Simulation summary

| Compound | Symmetry | Functional | AFQMC cohesive energy [eV per atom] | Relative correlation contribution to the cohesive energy [%] |
|---|---|---|---|---|
| K2NaYF6 | Fm-3m | AFQMC on cohesion (with the RPA's size correction) | 4.796 | 25 |
| ordered K0.5Li0.5O | C2/m | AFQMC on cohesion (with the RPA's size correction) | 3.40 | 50 |
| SrAs2O6 | P-31m | AFQMC on cohesion (with the RPA's size correction) | 4.70 | 50 |